YNi2Zn [R-3m] was studied in r2SCAN-L, where its volume per atom equals 16.5 Å3/atom.